{"compound": "Sc4CSe3", "space_group": "Cmmm", "method": "DFT (r2SCAN)", "remark": "metallic, and in good metals electrons carry most of the heat", "κ_e (Wiedemann–Franz, 300 K) [W/m·K]": 18, "B/G ratio": 1.47, "longitudinal sound velocity [km/s]": 6.27, "shear sound velocity [km/s]": 3.74, "Debye velocity [km/s]": 4.14, "Debye temperature (Θ_D) [K]": 467, "theoretical minimum κ_L [W/m·K]": 1.1}
{"compound": "AgSc2Zr2", "space_group": "I4/mmm, no. 139", "method": "DFT (r2SCAN)", "remark": "metallic, and in good metals electrons carry most of the heat", "κ_e (Wiedemann–Franz, 300 K) [W/m·K]": 8.8, "B/G ratio": 2.70, "longitudinal sound velocity [km/s]": 4.60, "shear sound velocity [km/s]": 2.29, "Debye velocity [km/s]": 2.57, "Debye temperature (Θ_D) [K]": 272, "theoretical minimum κ_L [W/m·K]": 0.65}
{"compound": "Pd4Se", "space_group": "P-421c, no. 114", "system": "at T = 300 K", "method": "DFT (r2SCAN)", "remark": "metallic, and in good metals electrons carry most of the heat; the lattice part leaves out scattering by electrons, so may be too high", "κ_e (Wiedemann–Franz, 300 K) [W/m·K]": 14, "a-axis κ_ph within one 100 nm crystallite [W/m·K]": 1.4, "b-axis lattice thermal conductivity of a single 100 nm grain [W/m·K]": 1.4, "lattice thermal conductivity along the c axis within a single 100 nm grain [W/m·K]": 1.0}
{"compound": "AgLaSnSr", "space_group": "F-43m, no. 216", "method": "DFT (r2SCAN)", "remark": "metallic, and in good metals electrons carry most of the heat", "κ_e at 300 K (Wiedemann–Franz, PBEsol) [W/m·K]": 22, "B/G ratio": 1.96, "longitudinal sound velocity [km/s]": 3.53, "shear sound velocity [km/s]": 1.94, "Debye velocity [km/s]": 2.16, "Debye temperature (Θ_D) [K]": 207, "theoretical minimum κ_L [W/m·K]": 0.42}
{"compound": "PSiW2", "space_group": "P4mm, no. 99", "method": "DFT (r2SCAN)", "remark": "metallic, and in good metals electrons carry most of the heat", "κ_e (Wiedemann–Franz, 300 K) [W/m·K]": 60, "B/G ratio": 1.41, "longitudinal sound velocity [km/s]": 6.17, "shear sound velocity [km/s]": 3.72, "Debye velocity [km/s]": 4.12, "Debye temperature (Θ_D) [K]": 510, "theoretical minimum κ_L [W/m·K]": 1.3}
{"compound": "Ca2Pd2Si", "space_group": "Immm", "method": "DFT (r2SCAN)", "remark": "metallic, and in good metals electrons carry most of the heat", "κ_e (Wiedemann–Franz, 300 K) [W/m·K]": 37, "B/G ratio": 2.22, "longitudinal sound velocity [km/s]": 4.86, "shear sound velocity [km/s]": 2.58, "Debye velocity [km/s]": 2.88, "Debye temperature (Θ_D) [K]": 312, "theoretical minimum κ_L [W/m·K]": 0.74}
{"compound": "Mg2Zn3Al", "space_group": "R-3m", "method": "DFT (r2SCAN)", "remark": "metallic, and in good metals electrons carry most of the heat", "κ_e (Wiedemann–Franz, 300 K) [W/m·K]": 68, "B/G ratio": 2.48, "longitudinal sound velocity [km/s]": 4.93, "shear sound velocity [km/s]": 2.53, "Debye velocity [km/s]": 2.83, "Debye temperature (Θ_D) [K]": 330, "theoretical minimum κ_L [W/m·K]": 0.85}
{"compound": "Pd5SnY", "space_group": "P4/mmm, no. 123", "method": "DFT (r2SCAN)", "remark": "metallic, and in good metals electrons carry most of the heat", "κ_e (Wiedemann–Franz, 300 K) [W/m·K]": 100, "B/G ratio": 2.85, "longitudinal sound velocity [km/s]": 4.50, "shear sound velocity [km/s]": 2.20, "Debye velocity [km/s]": 2.47, "Debye temperature (Θ_D) [K]": 281, "theoretical minimum κ_L [W/m·K]": 0.72}
{"compound": "CuPt2Ta", "space_group": "I4/mmm, no. 139", "method": "DFT (r2SCAN)", "remark": "metallic, and in good metals electrons carry most of the heat", "κ_e (Wiedemann–Franz, 300 K) [W/m·K]": 25, "B/G ratio": 2.75, "longitudinal sound velocity [km/s]": 4.65, "shear sound velocity [km/s]": 2.30, "Debye velocity [km/s]": 2.58, "Debye temperature (Θ_D) [K]": 313, "theoretical minimum κ_L [W/m·K]": 0.85}
{"compound": "IrRhSi2Zn4", "space_group": "P-6m2, no. 187", "method": "DFT (r2SCAN)", "remark": "metallic, and in good metals electrons carry most of the heat", "κ_e (Wiedemann–Franz, 300 K) [W/m·K]": 56, "B/G ratio": 2.30, "longitudinal sound velocity [km/s]": 5.36, "shear sound velocity [km/s]": 2.81, "Debye velocity [km/s]": 3.14, "Debye temperature (Θ_D) [K]": 383, "theoretical minimum κ_L [W/m·K]": 1.0}
{"compound": "La3C2", "space_group": "P-3m1", "method": "r²SCAN+rVV10", "remark": "metallic, and in good metals electrons carry most of the heat", "κ_e at 300 K (Wiedemann–Franz, PBEsol) [W/m·K]": 5.6, "B/G ratio": 2.56, "longitudinal sound velocity [km/s]": 3.22, "shear sound velocity [km/s]": 1.63, "Debye velocity [km/s]": 1.83, "Debye temperature (Θ_D) [K]": 185, "theoretical minimum κ_L [W/m·K]": 0.42}
{"compound": "C2GePTa4", "space_group": "P-6m2, no. 187", "method": "DFT (r2SCAN)", "remark": "metallic, and in good metals electrons carry most of the heat", "κ_e (Wiedemann–Franz, 300 K) [W/m·K]": 34, "B/G ratio": 1.70, "longitudinal sound velocity [km/s]": 5.77, "shear sound velocity [km/s]": 3.31, "Debye velocity [km/s]": 3.68, "Debye temperature (Θ_D) [K]": 456, "theoretical minimum κ_L [W/m·K]": 1.2}